Calculated properties

Crystal, Space group, Functional, Bulk modulus [GPa]
cubic Fe3MnSr4O12, Im-3m, r2SCAN+U, 160
rhombohedral PbIn2CaI6, R3, PET-OMat-S (machine-learned potential), 15
tetragonal WTi2B2, P4/mbm, r²SCAN, 240
monoclinic Mo2Ce2C3, C2/m, r²SCAN, 146
cubic BiPd4Mg3, Im-3m, r2SCAN+rVV10, 109
orthorhombic potassium tetrachloridoferrate(III), Pnna, r2SCAN+U+rVV10, 14
Ti3Ta6MoW2, Immm, PET-OMAD-S (machine-learned potential), 168
orthorhombic TiAl4La4SrO15, Cmmm, r²SCAN, 206